{"compound": "orthorhombic Ni1 Sc1 Sn2", "space_group": "Cmcm, #63", "method": "r²SCAN", "volume-normalised absorption cross-section of a small spherical particle in water over 400–700 nm [μm²/μm³]": 13, "volume-normalised absorption cross-section of a small spherical particle in water over 700–1350 nm [μm²/μm³]": 4.8}
{"compound": "orthorhombic mercury tetraborate", "space_group": "Pmn2₁, #31", "method": "r²SCAN", "electron m* (∥ b) [m_0]": 0.69, "electron effective mass me* along the a direction [m_0]": 0.76, "me*[001] [m_0]": 0.85}
{"compound": "hexagonal C4 Ce2 F1 Li3 O12", "space_group": "P6₃/mmc, #194", "method": "PBEsol+SOC", "remark": "doubtful: the run may have ended in a false, metastable or unconverged electronic or spin state", "net spin moment [Bohr magnetons per atom]": 0.09}
{"compound": "rhombohedral Al7 Au3 Er1", "space_group": "R3̄c, #167", "method": "r²SCAN", "unscreened plasma frequency [eV]": 3.54, "Fermi velocity vF (rms) [×10⁵ m/s]": 6.93, "ρλ [×10⁻¹⁶ Ω m²]": 28.6, "lowest free-carrier plasma energy [eV]": 2.13, "maximum plasma energy ħω_p [eV]": 4.07, "ρ × λ (best axis) [×10⁻¹⁶ Ω m²]": 22.4}
{"compound": "orthorhombic Al3 As4 K6 Li3 Sb2", "space_group": "Ibam, #72", "method": "r²SCAN+rVV10", "calculated band gap Eg [eV]": 1.68}
{"compound": "tetragonal Al4 Ga1 Ir1 Sc1", "space_group": "P4/mmm, #123", "method": "r²SCAN", "unscreened plasma frequency [eV]": 4.57, "Fermi velocity vF (rms) [×10⁵ m/s]": 7.32, "ρλ [×10⁻¹⁶ Ω m²]": 17.5, "lowest free-carrier plasma energy [eV]": 3.50, "maximum plasma energy ħω_p [eV]": 5.03, "ρ × λ (best axis) [×10⁻¹⁶ Ω m²]": 14.6}
{"compound": "rhombohedral Ge1 I6 Na2 Sn1", "space_group": "R3, #146", "method": "HISS", "elastic stiffness constant C33 [GPa]": 9.57, "elastic stiffness constant C44 [GPa]": 5.07, "Poisson's ratio from the Hill-averaged bulk and shear moduli": 0.269, "longitudinal sound speed in the polycrystalline material [km s⁻¹]": 1.700, "polycrystalline shear wave velocity [km s⁻¹]": 0.956, "Debye temperature derived from elastic moduli [K]": 91.69}
{"compound": "film of P3̄1m InSiTe₃(0001) on Fm3̄m strontium fluoride (111)", "method": "r²SCAN+rVV10 with HSE06 band edges", "VBO (InSiTe₃ − SrF₂) [eV]": 3.77, "CBO (InSiTe₃ − SrF₂) [eV]": -4.43}
{"compound": "triclinic Hf1 O6 Sc1 V2", "space_group": "P1, #1", "method": "r²SCAN+U", "valence-band hole effective mass at an angle of 3° to c [m_0]": 4.5}
{"compound": "tetragonal Ag4 Al3 La2 Mg1", "space_group": "P4̄m2, #115", "method": "r²SCAN", "mean La Bader volume [Å^3]": 24.2, "mean Mg Bader volume [Å^3]": 7.4, "mean Ag Bader volume [Å^3]": 29.8, "mean Al Bader volume [Å^3]": 14.9}
{"compound": "monoclinic rubidium copper trichloride", "space_group": "C2/c, #15", "method": "r²SCAN+rVV10", "elastic modulus c44 [GPa]": 3.6, "elastic modulus c55 [GPa]": 7.2, "elastic modulus c66 [GPa]": 11.8, "elastic modulus c15 [GPa]": -1.4, "elastic modulus c25 [GPa]": 1.0, "elastic modulus c35 [GPa]": 6.1}
{"compound": "cubic As1 Na3 Se3", "space_group": "P2₁3, #198", "method": "HSE", "calculated min. direct gap [eV]": 2.92, "calculated band gap including spin-orbit coupling [eV]": 2.76}
{"compound": "monoclinic manganese dihydrogen diphosphate", "space_group": "C2/c, #15", "method": "r²SCAN+U", "energy separation to the next valence band of the same spin [eV]": 0.00}
{"compound": "monoclinic Al4 W1", "space_group": "Cm, #8", "method": "r²SCAN", "bulk modulus B0 [GPa]": 126}
{"compound": "In2O3", "system": "S migration by the vacancy mechanism, bixbyite, on O's site, paired with a vacancy of O, charge +2", "method": "RPA+ on r²SCAN's orbitals", "remark": "this method missed its lab check", "3D migration barrier [eV]": 2.45}
{"compound": "tetragonal Al1 In1 Te4 Zn1", "space_group": "I4̄, #82", "system": "T = 600 K", "method": "r²SCAN+rVV10", "cubic force at classical thermal amplitudes (% of harmonic)": 27, "percentage contribution of four-phonon processes to the scattering of heat-carrying phonons": 16, "percent of lattice heat conduction due to interband phonon tunneling": 4}
{"compound": "tetragonal Cu2 Ge2 U1", "space_group": "I4/mmm, #139", "method": "HSE", "calculated band gap Eg [eV]": 0.00, "expt.": "band gap 0 eV (ThCr2Si2 type, a metal, no gap)"}
{"compound": "3R graphite (carbon)", "system": "(0001) facet, top layer C, then C", "method": "r²SCAN+rVV10", "electron work function [eV]": 4.31, "expt.": "C (graphite): work function 4.47 eV ((0001) face, highly oriented pyrolytic graphite, tape-cleaved reference, UPS)"}
{"compound": "rhombohedral As1 P3", "space_group": "R3m, #160", "method": "MS-PBEl", "DOS within ~0.2 eV of EF [states/eV per atom]": 0.161, "average Fermi velocity [10⁵ m/s]": 6.481}
{"compound": "hexagonal Al5 Ba5 Ga1", "space_group": "P6̄m2, #187", "method": "r²SCAN", "bulk modulus B0 [GPa]": 28}
{"compound": "ZnInAlTe2Se2", "space_group": "P1", "method": "r²SCAN+rVV10 and r²SCAN", "remark": "signs depend on the cell's orientation", "piezoelectric modulus e11 [C/m²]": 0.04, "piezoelectric modulus e12 [C/m²]": 0.02, "piezoelectric modulus e13 [C/m²]": 0.00, "piezoelectric modulus e14 [C/m²]": -0.11, "piezoelectric modulus e15 [C/m²]": 0.02, "piezoelectric modulus e16 [C/m²]": 0.00}
{"compound": "ZrPdSn", "space_group": "F-43m", "method": "r²SCAN", "electronic contribution to the dielectric constant": 18.3, "ε_ionic": 4.04, "index of refraction": 4.28, "refractive index anisotropy (Δn)": 0.000, "reflectance in the transparent region below the gap": 0.386, "electronic polarizability αe [Å³ per formula unit]": 13.1}
{"compound": "amorphous Ge29Si18Se53", "method": "r²SCAN+rVV10", "remark": "a learned potential made the glass", "material density [g/cm^3]": 4.06}
{"compound": "RbV3O8", "space_group": "P21/m", "system": "(010) surface, ending in VO over O", "method": "r²SCAN", "shift of the outer O atoms toward the vacuum, relative to the slab midplane [Å]": 0.85, "shift of the outer V atoms toward the vacuum, relative to the slab midplane [Å]": -0.25}
{"compound": "orthorhombic Co2 Cu1 H1 O4", "space_group": "Pmn2₁, #31", "method": "r²SCAN+U", "V/N [Å³/atom]": 8.8}
{"compound": "cubic Mg3 Ni1 O4", "space_group": "Pm3̄m, #221", "system": "-1.5% [110] uniaxial strain", "method": "MACE-MPA-0+D3(BJ) (machine-learned potential)", "V/N [Å³/atom]": 9.2}
{"compound": "LiGaSi2O6", "space_group": "C2/c", "system": "Al on Si's site, in the growth that favours it most", "method": "r²SCAN with HSE06 band edges", "remark": "The perfect crystal gains by a distortion that a defect or a carrier set off in another calculation, so it is probably unstable at 0 K, and these numbers are for the undistorted form", "formation energy in the +2 charge state with the Fermi level at the valence band maximum [eV]": 1.45, "formation energy in the 0 charge state with the Fermi level at the valence band maximum [eV]": 2.31, "formation energy in the -1 charge state with the Fermi level at the valence band maximum [eV]": 3.86}
{"compound": "orthorhombic C1 Si1 V2", "space_group": "Pmn2₁, #31", "method": "PBEsol+DMFT", "largest long-lived d-shell local moment in the paramagnetic state [μ_B]": 0.115, "largest equal-time local magnetic moment of any d shell [μ_B]": 1.789, "m*/m_band": 1.207}
{"compound": "I-42d AgGaS2(110) on Fd-3m Si(110)", "method": "r²SCAN+rVV10 with HSE06 band edges", "remark": "this method missed its lab check", "VBO (AgGaS₂ − Si) [eV]": -1.15, "CBO (AgGaS₂ − Si) [eV]": 0.01}
{"compound": "Al6TcO12", "space_group": "R-3", "method": "HSE", "remark": "the magnetic order is undecided", "magnetic energy difference ΔE = E_other − EFM (lowest-energy other order) [meV per magnetic atom]": 0.0}
{"compound": "defect chalcopyrite zinc gallium telluride", "space_group": "I4̄, #82", "system": "temperature: 600", "method": "Boltzmann equation in r²SCAN+rVV10", "r2SCAN BTE lattice thermal conductivity at 600 K, averaged over x, y and z [W/(m K)]": 2.64, "smallest principal value of the lattice thermal conductivity tensor at 600 K from the Boltzmann transport equation with r²SCAN [W/(m K)]": 2.55, "highest-to-lowest directional ratio of lattice thermal conductivity κl at 600 K obtained by solving the BTE with r2SCAN force constants": 1.10, "average relative linewidth ⟨Γ/ω⟩ at 600 K from the r2SCAN phonon Boltzmann equation [%]": 2.22}
{"compound": "orthorhombic Ag2 Ge1 S4 Sr1", "space_group": "I222, #23", "method": "r²SCAN shifted to the HSE06 gap", "refractive index at 589 nm for light polarized along a": 2.68, "refractive index along the b axis at 589 nm": 2.64, "refractive index nc at 589 nm": 2.45}